Computed values

We ran r²SCAN on orthorhombic Rh₃YSi₂ (Imma, No. 74) and found that its ρλ product along the least favorable axis is 62.2 ×10⁻¹⁶ Ω m². When tetragonal GaMgCu₂S₄ (I4̄2m, No. 121) is calculated with r²SCAN, the ρλ product along the least favorable axis is 38.7 ×10⁻¹⁶ Ω m² and the charge-current spin polarization P_j is -42 %. When Ba3LaTa2O9 (P-3m1) is calculated with r²SCAN, the ρλ product along the least favorable axis is 31.0 ×10⁻¹⁶ Ω m². We ran r²SCAN on tetragonal SnIn₄Sr₅ (P4/mmm, No. 123) and found that its ρλ product along the least favorable axis is 26.2 ×10⁻¹⁶ Ω m². We ran r²SCAN on orthorhombic Mo₅WV₂Ta (Cmc2₁, No. 36) and found that its ρλ product along the least favorable axis is 10.8 ×10⁻¹⁶ Ω m². When tetragonal Zn₂Pd₂Mg (P4/mbm, No. 127) is calculated with r²SCAN, the ρλ product along the least favorable axis is 11.8 ×10⁻¹⁶ Ω m². We ran r2SCAN+rVV10 on monoclinic ZrMnSe₄ (C2/m, No. 12) and found that its ρλ product along the least favorable axis is 95.2 ×10⁻¹⁶ Ω m² and its charge-current spin polarization P_j is 77 %. When tetragonal Au₄Mg₂Sr (I4/mmm, No. 139) is calculated with r²SCAN, the ρλ product along the least favorable axis is 21.4 ×10⁻¹⁶ Ω m². When LaIrZn2 (Cmcm) is calculated with r²SCAN, the ρλ product along the least favorable axis is 37.3 ×10⁻¹⁶ Ω m². We ran r²SCAN on hexagonal IrTc (P6̄m2, No. 187) and found that its ρλ product along the least favorable axis is 5.90 ×10⁻¹⁶ Ω m². When tetragonal In₅Li₂ (P4/mbm, No. 127) is calculated with r²SCAN, the ρλ product along the least favorable axis is 12.9 ×10⁻¹⁶ Ω m². We ran r²SCAN on La4NiPt2 (C2/m) and found that its ρλ product along the least favorable axis is 29.5 ×10⁻¹⁶ Ω m². When orthorhombic Sn₃Ag₅Ba₂ (Ibam, No. 72) is calculated with r²SCAN, the ρλ product along the least favorable axis is 34.7 ×10⁻¹⁶ Ω m². We ran r²SCAN on rhombohedral RhNi₈Y₃ (R3̄m, No. 166) and found that its ρλ product along the least favorable axis is 19.2 ×10⁻¹⁶ Ω m² and its charge-current spin polarization P_j is -3 %. We ran r²SCAN on hexagonal Rh₃Ni₃MgP₄ (P6̄m2, No. 187) and found that its ρλ product along the least favorable axis is 20.1 ×10⁻¹⁶ Ω m². When orthorhombic Au₅Ni₃ (Cmmm, No. 65) is calculated with r²SCAN, the ρλ product along the least favorable axis is 16.3 ×10⁻¹⁶ Ω m². We ran r²SCAN on rhombohedral AlAu₄Ag₂Y (R3̄m, No. 166) and found that its ρλ product along the least favorable axis is 16.4 ×10⁻¹⁶ Ω m². When tetragonal In₃TlY₄ (P4/mmm, No. 123) is calculated with r²SCAN, the ρλ product along the least favorable axis is 26.6 ×10⁻¹⁶ Ω m². We ran r²SCAN on rhombohedral PtPd₂Ca₄ (R3̄m, No. 166) and found that its ρλ product along the least favorable axis is 22.2 ×10⁻¹⁶ Ω m². We ran r²SCAN on tetragonal CuCoYSi₂ (I4̄m2, No. 119) and found that its ρλ product along the least favorable axis is 18.5 ×10⁻¹⁶ Ω m² and its charge-current spin polarization P_j is 52 %. When 6H-perovskite Ir₂LaBa₃O₉ is calculated with r²SCAN, the ρλ product along the least favorable axis is 159 ×10⁻¹⁶ Ω m² and the charge-current spin polarization P_j is -82 %. We ran r²SCAN on monoclinic NiFe₂ (C2/m, No. 12) and found that its ρλ product along the least favorable axis is 10.2 ×10⁻¹⁶ Ω m² and its charge-current spin polarization P_j is 72 %. We ran r²SCAN on Y3GaS2 (Immm) and found that its ρλ product along the least favorable axis is 48.5 ×10⁻¹⁶ Ω m². When orthorhombic AmScSe₃ (Cmcm, No. 63) is calculated with r²SCAN, the ρλ product along the least favorable axis is 78.6 ×10⁻¹⁶ Ω m² and the charge-current spin polarization P_j is 85 %.